First-principles data

* BaLi2Si (Pmmn): DFT (r2SCAN) density 3.01 g/cm³, energy above competing phases -19 meV/atom, cohesive energy 2.81 eV/atom, states at Fermi level 0.08 per eV per atom; vs experiment: density = 2.95 g/cm³ (experimental)
* AlCu2Nd (Pnma): DFT (r2SCAN) density 6.75 g/cm³, energy above competing phases 66 meV/atom, states at Fermi level 0.65 per eV per atom
* Ti3GeO8 (Cmmm): DFT (r2SCAN) density 4.70 g/cm³, energy above competing phases 32 meV/atom, cohesive energy 6.31 eV/atom
* amorphous Ni75Cu17Si8: DFT (r2SCAN) (remark: a learned potential made the glass) density 8.659 g/cm³, mean coordination 12.225, mean bond length 2.482 Å, formation energy 0.017 eV/atom
* melt-quenched amorphous In0.64W0.2Zn0.16O1.72: r2SCAN+rVV10 (remark: a learned potential made the glass) density 6.838 g/cm³, Young's modulus 91.961 GPa, mean coordination of the cations 5.462, mean bond length 2.088 Å, formation energy -1.898 eV/atom
* a-CoFeB (atomic ratio Co:Fe:B = 63:19:18): DFT (r2SCAN) (remark: a learned potential made the glass) density 8.17 g/cm³
* Nb5Al3C (P63/mcm): DFT (r2SCAN) density 6.55 g/cm³, energy above competing phases 42 meV/atom, cohesive energy 6.06 eV/atom, states at Fermi level 0.35 per eV per atom
* Ag2MnAsS4 (I-4): DFT (r2SCAN) density 4.35 g/cm³
* ZnZr3 (I4/mmm): DFT (r2SCAN) density 6.85 g/cm³, energy above competing phases 45 meV/atom, cohesive energy 4.75 eV/atom, states at Fermi level 0.53 per eV per atom
* cubic MoAg2O4: r2SCAN+rVV10 density 6.32 g/cm³, energy above competing phases -17 meV/atom, cohesive energy 4.72 eV/atom; vs experiment: density = 6.18 g/cm³
* orthorhombic NiMnGe: DFT (r2SCAN) density 7.83 g/cm³, cohesive energy 4.24 eV/atom, states at Fermi level 0.451 per eV per atom
* CuCPS (Pm): DFT (r2SCAN) density 3.090 g/cm³, mean distance to the nearest neighbour 1.766 Å
* YZnAs (P-6m2): DFT (r2SCAN) density 6.364 g/cm³, mean distance to the nearest neighbour 2.653 Å, lattice constant a 4.193 Å, lattice constant c 3.928 Å, mean distance from the Zn site to its 3 nearest neighbours 2.421 Å
* Cu3Pt2RhTe6 (P-31m): r2SCAN+D4 density 9.38 g/cm³, energy above competing phases 203 meV/atom, states at Fermi level 0.34 per eV per atom
* BeCd2Te3 (Cmc2_1): r2SCAN+rVV10 density 5.71 g/cm³, energy above competing phases 13 meV/atom, cohesive energy 2.83 eV/atom
* NaHTe (P4/nmm): HSE06+D3 density 3.154 g/cm³, mean distance to the nearest neighbour 2.160 Å, lattice constant a 5.943 Å, mean distance from the Te site to its first shell of neighbours 1.659 Å
* Ta15BiAg16O48 (R-3): r2SCANh density 9.28 g/cm³, energy above competing phases 12 meV/atom
* β-GaInO3: DFT (r2SCAN) density 6.26 g/cm³, cohesive energy 4.72 eV/atom
* Pd5Ca (P6/mmm): DFT (r2SCAN) density 8.85 g/cm³, energy above competing phases 8 meV/atom, cohesive energy 4.14 eV/atom, states at Fermi level 0.89 per eV per atom
* melt-quenched amorphous Zr28Hf3.4Al2.4O66.3: r2SCAN+rVV10 (remark: a learned potential made the glass) density 5.70 g/cm³
* melt-quenched amorphous Si19.6Al14.3Ti1.8O64.3: r2SCAN+rVV10 (remark: a learned potential made the glass) density 2.510 g/cm³, Young's modulus 82.010 GPa, mean coordination of the cations 4.095, mean bond length 1.697 Å, formation energy -3.032 eV/atom
* Be2ZnBaO4 (P-62c): DFT-PBEsol density 4.95 g/cm³, energy above competing phases 32 meV/atom
* a-Fe0.82B0.06Co0.06Zr0.06: DFT (r2SCAN) (remark: a learned potential made the glass) density 7.52 g/cm³
* Mg2Dy5 (I4/mmm): DFT-PBEsol density 7.36 g/cm³, energy above competing phases 28 meV/atom, states at Fermi level 1.09 per eV per atom
* GaPdAg3O4 (P-1): DFT (r2SCAN) density 7.96 g/cm³, energy above competing phases 7 meV/atom, cohesive energy 3.81 eV/atom, states at Fermi level 0.11 per eV per atom
* melt-quenched amorphous Zn15.5In13.4Sn11.8O59.3: r2SCAN+rVV10 (remark: a learned potential made the glass) density 6.458 g/cm³, Young's modulus 112.130 GPa, mean coordination of the cations 5.181, mean bond length 2.080 Å, formation energy -1.703 eV/atom
* Rh2TeO6 (P4_2/mnm): DFT (r2SCAN) density 7.27 g/cm³
* Zn3TcHf4 (P4/mmm): DFT (r2SCAN) density 11.90 g/cm³, energy above competing phases -1 meV/atom, cohesive energy 4.91 eV/atom, states at Fermi level 0.33 per eV per atom
* CoLaN3 (C2/m): DFT (r2SCAN) density 5.07 g/cm³, energy above competing phases 36 meV/atom, cohesive energy 5.21 eV/atom
* BaSb2 (I4/mmm): DFT (r2SCAN) density 5.54 g/cm³, energy above competing phases 136 meV/atom, cohesive energy 3.13 eV/atom, states at Fermi level 0.28 per eV per atom
* melt-quenched amorphous Hf25.2Al7La2.8O65: r2SCAN+rVV10 (remark: a learned potential made the glass) density 8.196 g/cm³, Young's modulus 145.770 GPa, mean coordination of the cations 6.080, mean bond length 2.105 Å, formation energy -3.642 eV/atom
* Sc6Ni2Al (Immm): DFT (r2SCAN) density 3.85 g/cm³, energy above competing phases -4 meV/atom, cohesive energy 4.48 eV/atom, states at Fermi level 0.79 per eV per atom